Q: What does r2SCAN+U give for CuRuTaO6 [Pc]?
A: The ΔE_hull is 33 meV per atom, the calculated density is 7.39 g/cc and the ΔHf (incl. SOC) is -1.835 eV per atom.

Q: What does r2SCAN+rVV10 give for W2MoSe2S4 [P3m1]?
A: The ΔE_hull is 41 meV per atom, the cohesion energy is 5.32 eV per atom, the calculated density is 7.10 g/cc and the ΔHf (incl. SOC) is -0.804 eV per atom.

Q: What does r2SCAN meta-GGA give for NaBa2Al2H11 [I4/mmm]?
A: The ΔE_hull is 26 meV per atom, the cohesion energy is 2.77 eV per atom and the calculated density is 2.72 g/cc.

Task: estimate the r2SCAN+rVV10 result for ZnAu2Cl8 [C2/c].
Answer: ΔE_hull 0.0 meV per atom, cohesion energy 2.54 eV per atom, calculated density 4.55 g/cc and ΔHf (incl. SOC) -0.746 eV per atom